Computed values

crystal; space group; theory; remark; result
Ag1 P1 Pt1 S2; Cmc21, orthorhombic; r²SCAN; signs depend on the cell's orientation; "electronic contribution to the electro-optic coefficient r42 -3.24 pm/V; electronic contribution to the electro-optic coefficient r23 -3.57 pm/V; electronic contribution to the electro-optic coefficient r33 1.08 pm/V; electronic contribution to the electro-optic coefficient r51 0.13 pm/V; electronic contribution to the electro-optic coefficient r13 0.12 pm/V"
Hg1 Li1 O4 P1; P-421m, tetragonal; r²SCAN; signs depend on the cell's orientation; "electronic contribution to the electro-optic coefficient r41 0.94 pm/V; electronic contribution to the electro-optic coefficient r63 0.78 pm/V"
S1 Se1 Sn2; Pmc21, orthorhombic; r2SCAN and r2SCAN+rVV10; signs depend on the cell's orientation; "electronic contribution to the electro-optic coefficient r33 -0.36 pm/V; electronic contribution to the electro-optic coefficient r23 0.05 pm/V; electronic contribution to the electro-optic coefficient r13 0.18 pm/V; electronic contribution to the electro-optic coefficient r51 0.19 pm/V; electronic contribution to the electro-optic coefficient r42 0.04 pm/V"
Ga1 S5 Sc1 Sr2; Cmc21, orthorhombic; r²SCAN; signs depend on the cell's orientation; "electronic contribution to the electro-optic coefficient r42 -0.72 pm/V; electronic contribution to the electro-optic coefficient r23 -0.72 pm/V; electronic contribution to the electro-optic coefficient r13 0.90 pm/V; electronic contribution to the electro-optic coefficient r51 0.98 pm/V; electronic contribution to the electro-optic coefficient r33 -0.38 pm/V"
Al2 Ca1 N6 Si2 Sr1; P1, triclinic; r²SCAN; signs depend on the cell's orientation; "electronic contribution to the electro-optic coefficient r11 -0.68 pm/V; electronic contribution to the electro-optic coefficient r13 -0.14 pm/V; electronic contribution to the electro-optic coefficient r31 0.21 pm/V; electronic contribution to the electro-optic coefficient r51 -0.14 pm/V; electronic contribution to the electro-optic coefficient r53 0.21 pm/V; electronic contribution to the electro-optic coefficient r52 0.03 pm/V"
Al1 Be1 Cl1 Na4 O12 Si4; I-4, tetragonal; r²SCAN; signs depend on the cell's orientation; "electronic contribution to the electro-optic coefficient r63 -0.30 pm/V; electronic contribution to the electro-optic coefficient r41 -0.30 pm/V; electronic contribution to the electro-optic coefficient r13 -0.04 pm/V; electronic contribution to the electro-optic coefficient r51 -0.04 pm/V"
Ga4 O7 Sr1; Pmn21, orthorhombic; r²SCAN; signs depend on the cell's orientation; "electronic contribution to the electro-optic coefficient r13 0.36 pm/V; electronic contribution to the electro-optic coefficient r33 -0.12 pm/V; electronic contribution to the electro-optic coefficient r51 0.36 pm/V; electronic contribution to the electro-optic coefficient r23 -0.08 pm/V; electronic contribution to the electro-optic coefficient r42 -0.08 pm/V"